First-principles data

## Sc5CN4 [I4/m]
r²SCAN results
calculated bandgap energy: 0.00 eV

## ordered MgSe0.8S0.2 [Immm], electron carriers
HSE06+SOC results
S at carrier concentration 1e+18 cm⁻³ and T = 900 K: -576 uV/K
S at carrier concentration 1e+19 cm⁻³ and T = 900 K: -378 uV/K
S at carrier concentration 1e+20 cm⁻³ and T = 900 K: -190 uV/K

## Zn11HfMg [C2/m]
r²SCAN results
plasma energy ħω_p: 4.93 eV
root-mean-square Fermi velocity: 7.87 ×10⁵ m/s
product of resistivity and mean free path: 17.6 ×10⁻¹⁶ Ω m²
ωp,min: 4.51 eV
largest principal value of ωp: 5.47 eV
ρλ product along the best axis: 14.6 ×10⁻¹⁶ Ω m²

## FeCoLa2Sr2O8 [Pm]
r2SCAN+U results
hole mass along the b-axis: 2.1 m0
m*h,a: 2.4 m0
hole effective mass mh* normal to the (001) plane: 26 m0

## ScAl2CON [R-3m], electrons
HSE06+SOC results
S at carrier concentration 1e+18 cm⁻³ and T = 900 K: -610 uV/K
S at carrier concentration 1e+19 cm⁻³ and T = 900 K: -474 uV/K
S at carrier concentration 1e+20 cm⁻³ and T = 900 K: -278 uV/K
S at carrier concentration 1e+21 cm⁻³ and T = 900 K: -114 uV/K

## Os2PbO2Cl6 [Immm]
r2SCAN+rVV10 results
average volume per atom: 20.2 A^3/atom

## Bi4Sr8H2O [I4/mmm]
r2SCAN+SOC results
spin-orbit-induced spin splitting in the valence band: 0.00 meV
valence-band spin-splitting coefficient α: 0.00 eV Å
spin-orbit-induced spin splitting in the conduction band: 0.00 meV
linear spin-splitting coefficient of the conduction band: 0.00 eV Å

## NbZrGe2Sb2 [P4mm]
r²SCAN results
absolute value of eQV_zz/h at the niobium nucleus: 45.9 MHz
maximum niobium nuclear quadrupole resonance (NQR) frequency: 7.64 MHz
EFG tensor eigenvalue Vzz for Ge: -15.2 ×10²¹ V/m²
Ge-site field-gradient asymmetry parameter: 0.02
absolute value of eQV_zz/h at the germanium nucleus: 71.8 MHz
maximum germanium nuclear quadrupole resonance (NQR) frequency: 12.0 MHz

## Sc4O [Cmce]
r²SCAN results
cell length a: 6.489 Å
lattice parameter b: 11.54 Å
c-axis length: 5.214 Å
mass per unit volume: 3.332 g/cc
avg. NN distance rNN: 2.241 Å

## CdTlRbF4 [I4mm]
r²SCAN results
minimum cadmium–fluorine bond distance d_min: 2.20 Å
minimum thallium–fluorine bond distance d_min: 2.60 Å
minimum rubidium–fluorine bond distance d_min: 2.69 Å

## TaScB2 [Amm2]
PBEsol results
remark: without LO-TO splitting
top zone-centre optical mode: 718 cm-1

## In12Ag6Ba [R-3m]
r²SCAN results
worst-axis ρ0λ: 22.4 ×10⁻¹⁶ Ω m²

## AgGa5Se4S4 [P-42m]
r2SCAN+rVV10 results
largest longitudinal-mode acousto-optic figure of merit: 30.37 10⁻¹⁵ s³/kg
highest value of the Brillouin figure n⁷p²/(ρv): 898 10⁻⁹ m² s/kg
pressure coefficient of the mean refractive index: 19.84 10⁻³ per GPa
maximum stress-optic constant C: 39.17 per TPa

## SAt2O6 [C2/c]
r2SCAN+rVV10 results
E_form: -0.82 eV/atom

## Nb2Ca2O7 [P21], point defect Ag_Ca
the study of a defect (r2SCAN, along one configuration coordinate) results
FWHM of the defect emission band at 300 K: 0.64 eV
Huang-Rhys factor of the defect: 20.1

## Al4GaN2As3 [I-4m2]
r²SCAN results
average volume per atom: 16.8 A^3/atom

## AlNiTlF6 [P312], +2.4% biaxial strain parallel to (0001)
MACE-MPA-0 (machine-learned potential) results
average volume per atom: 16.6 A^3/atom

## Mn2BaGe2 [I4/mmm]
r²SCAN results
net magnetization: 0.00 Bohr magnetons per atom

## VSnS2 [R-3m]
r²SCAN results
worst-axis ρ0λ: 59.2 ×10⁻¹⁶ Ω m²

## rutile RuO2(110) deposited on cubic TaN(100)
r2SCAN+rVV10 results
work of separation per unit area: 3.43 J m-2
d_min (film–substrate): 2.03 Å
junction contact potential: 2.33 eV

## Sr2Au3P [Fmmm]
r²SCAN results
bulk modulus: 64 GPa

## ThNa2Rb2S4 [C2/m]
r2SCAN+rVV10 results
energy above the hull (EAH): 59 meV per atom
atomization energy per atom: 4.18 eV/atom
mass per unit volume: 3.82 g/cc
E_form (SOC): -1.672 eV/atom

## HfB12 [Fm-3m]
r²SCAN results
calculated bandgap energy: 0.00 eV

## Hf2Ni6Pt [C2/m]
r²SCAN results
ε2 at 3 eV excluding the intraband (Drude) term: 17
ε2 at 5 eV excluding the intraband (Drude) term: 8.1